First-principles data

Within DFT-HSE06, MgZr3Cu2NiAl2 (space group Amm2) is found to have a formation energy per atom of -0.40 eV per atom.
Within DFT-r2SCAN, Ni5Rh4Cu (space group C2/m) is found to have a Vzz at the Cu nucleus of -0.11 ×10²¹ V/m², an EFG asymmetry parameter η at the Cu site of 0.98, a magnitude of e²qQ/h at the Cu site of 0.565 MHz and a frequency of the uppermost Cu NQR line of 0.325 MHz.
Within DFT (LDA), MnWP2 (space group P63/mmc) is found to have a B0 of 230 GPa.
LaCuPO (space group P4/nmm) was studied in DFT-r2SCAN, where its lightness in the CIE L*a*b* color space equals 59, its a* equals -4, its b* coordinate in CIELAB colour space equals 3 and its chroma C* equals 5.
Within DFT-r2SCAN, a (100) slab of Cu12Sb3AsS16 (space group Amm2) (terminated by Cu2S2 over CuAsS2 and, on the other side, terminated by CuSbS2 over S, 2 Cu, S, CuSbS2 and S) is found to have a surface energy γ̄ (mean of top and bottom surfaces) of 0.33 J m⁻² and a half the trace of the mean surface stress tensor (tensile positive) of 0.6 N/m.
Ba6UO8 (space group Fm-3m) was studied in r²SCAN+U (remark: metallic, and in good metals electrons carry most of the heat), where its ratio of bulk modulus to shear modulus equals 2.00, its longitudinal acoustic velocity equals 4.40 km/s, its transverse speed of sound equals 2.41 km/s, its average sound velocity equals 2.69 km/s, its Debye temp. equals 286 K and its glass limit of κ_lat equals 0.66 W m⁻¹ K⁻¹.
Within DFT-r2SCAN, ZrTa2Nb6 (space group C2/m) is found to have an orbital-resolved DOS at EF for Zr 4d (eV⁻¹ per Zr atom) of 1.20, an orbital-resolved DOS at EF for Ta 5d (eV⁻¹ per Ta atom) of 1.13 and an orbital-resolved DOS at EF for Nb 4d (eV⁻¹ per Nb atom) of 1.16.
Within DFT-r2SCAN, K3CePu2O9 (space group Cm) is found to have a minimum plutonium–oxygen bond distance d_min of 1.94 angstrom, a minimum cerium–oxygen bond distance d_min of 2.13 angstrom and a minimum potassium–oxygen bond distance d_min of 2.88 angstrom.
Within r²SCAN+rVV10 with HSE06 band edges, the δ-NbN (100)/cubic KZnF3 (100) contact (remark: this method failed a lab check: a barrier's change between two metals on one substrate) is found to have a φBn of 1.38 eV and a φBp of 5.00 eV.
Within mBJ, Sr2SbI (space group R-3m) is found to have a harmonic mean of the directional hole effective masses of 0.729 mₑ.
Within DFT-r2SCAN, Sc4InBiN2 (space group P-6m2) is found to have a B0 of 108 GPa.
a rhombohedral Sb (0001)/orthorhombic MoO3 (100) junction was studied in r²SCAN+rVV10, where its d_min (film–substrate) equals 2.99 angstrom and its interfacial dipole shift equals -2.04 eV.
Within DFT-r2SCAN, B2 CaCd (space group Pm-3m) is found to have an unscreened Drude plasma frequency ħω_p of 6.47 eV, a lowest plasmon energy ħω_pl of 8.65 eV, a percentage of solar radiation absorbed by an opaque slab of 30 %, a visible light transmittance of a 10 nm film of 38 % and a mean interband ε″ (800–2500 nm) of 3.3.
Within DFT-r2SCAN, Co4Ni4Ir (space group C2/m) is found to have a V/N of 11.1 A^3/atom.
a tetragonal InGaAs2 (001) [zincblende (100)]/orthorhombic CaNb2O4 (100) junction was studied in r²SCAN+rVV10, where its d_min (film–substrate) equals 2.67 angstrom.
A (101) slab of Al4Si (space group I4/m) (13.5 Å film) was studied in DFT-r2SCAN, where its surface energy per unit area equals 1.02 J m⁻².
A small electron polaron in RbBSe3 (space group P21/c) was studied in r²SCAN+rVV10, where its polaron stabilization energy equals 0.83 eV, its energy level below the conduction band minimum equals 1.70 eV, its lattice deformation energy equals 0.87 eV and its activation energy for hopping equals 0.37 eV.
C5H12CuN2O4 (space group P-1) was studied in r²SCAN+rVV10, where its N 2p electron count per atom (filled states) equals 2.5, its occupied N 2p band center relative to the valence band maximum equals -6.77 eV, its H 1s electron count per atom (filled states) equals 0.7, its occupied H 1s band center relative to the valence band maximum equals -5.45 eV, its Cu 3d electron count per atom (filled states) equals 9.3 and its occupied Cu 3d band center relative to the valence band maximum equals -2.05 eV.
Within r²SCAN with HSE06 band edges, the In vacancy (V_In) in CuMg2InS4 (space group I-42m) (in the growth that favours it most) (remark: further charges may be stable) is found to have a charge-state +3 formation energy (EF at the VB maximum) of 2.97 eV, a charge-state +2 formation energy (EF at the VB maximum) of 2.62 eV, a charge-state +1 formation energy (EF at the VB maximum) of 2.98 eV and a charge-state -2 formation energy (EF at the VB maximum) of 5.45 eV.
Ag2HgSiO4 (space group Pmn21) was studied in r²SCAN+D3(BJ) (remark: doubtful: it includes the strain energy of another functional's geometry), where its formation energy per atom equals -1.25 eV per atom.
Within DFT-r2SCAN, CeZnGe (space group P63/mmc) is found to have a maximum spin moment within an atomic sphere of 1.05 Bohr magnetons, an average spin splitting within 1 eV below the valence band maximum of 0.004 eV, a mean spin-splitting energy over the first 1 eV of the unoccupied bands of 0.004 eV, a maximum current spin polarization of 0.0 % and an altermagnetic stabilisation energy, min E_other − min EAM of -1.9 meV per magnetic atom.
K2CaMnBr6 (space group R-3) was studied in r²SCAN + spin-orbit coupling, where its magnetocrystalline anisotropy coefficient equals -0.012 MJ/m³ and its magnetic anisotropy energy (MAE) equals -0.023 meV per magnetic atom.
Within r²SCAN+rVV10, ZnSnSbAs (space group Cc) is found to have a vibrational free energy at 50 K of 25 meV/atom, a vibrational free energy at 100 K of 20 meV/atom, a vibrational free energy at 200 K of -4 meV/atom, a vibrational free energy at 298 K of -39 meV/atom, a vibrational free energy at 600 K of -189 meV/atom and a vibrational free energy at 1000 K of -448 meV/atom.
Within DFT-r2SCAN, NiRh2Pt5 (space group Fmmm) is found to have a Vzz at the Ni nucleus of 3.14 ×10²¹ V/m², an EFG asymmetry parameter η at the Ni site of 0.86, a magnitude of e²qQ/h at the Ni site of 12.3 MHz, a frequency of the uppermost Ni NQR line of 6.87 MHz and a Vzz at the Rh nucleus of 0.70 ×10²¹ V/m².
Within r²SCAN+rVV10 with HSE06 band edges, C on the Sb site (C_Sb) in Ga4SnSb2Se (space group I-42m) (in the growth that favours it most) is found to have a ΔHf (EF = E_VBM + Eg/2) of 1.67 eV.
La4S7 (space group I-42m) was studied in DFT-r2SCAN, where its reflectivity at 450 nm equals 21 %, its reflectivity at 550 nm equals 16 %, its reflectivity at 633 nm equals 12 % and its reflectivity at 650 nm equals 12 %.
Within r²SCAN+rVV10, Pm-3m CsPbF3(100) on P-3m1 SnSe2(0001) is found to have a work of separation per unit area of 0.23 J m⁻², a d_min (film–substrate) of 3.63 angstrom and an interfacial dipole shift of -1.52 eV.
Within DFT-r2SCAN, NdNi2Sb2 (space group P4/nmm) is found to have a mean interband ε″ (800–2500 nm) of 32.
Within DFT-r2SCAN, Ti3CoBe8 (space group R3m) is found to have a Drude plasma energy ħΩ_p of 0.58 eV, a root-mean-square Fermi velocity of 1.94 ×10⁵ m/s, a ρ0 × λ of 316 ×10⁻¹⁶ Ω m², a smallest intraband plasma frequency of 0.46 eV, a maximum plasma energy ħω_p of 0.75 eV and a ρ0λ along the best axis of 204 ×10⁻¹⁶ Ω m².
V5GaB2 (space group I4/mcm) was studied in DFT-r2SCAN, where its shortest B–B bond length equals 1.90 angstrom, its minimum vanadium–boron bond distance d_min equals 2.22 angstrom and its minimum vanadium–gallium bond distance d_min equals 2.50 angstrom.
Within DFT-r2SCAN, Mn4Cu2AlGe (space group I4mm) is found to have a highest magnetic moment on any atom of 3.77 Bohr magnetons, a Js of 0.00 T, a magnitude of the spin polarization at the Fermi level of 0.00 % and a FM stabilisation energy against the most favourable competing order of -77 meV per magnetic atom.
Within DFT-r2SCAN, Pd3Cu4Au2 (space group C2/m) is found to have a mean interband ε″ (800–2500 nm) of 32.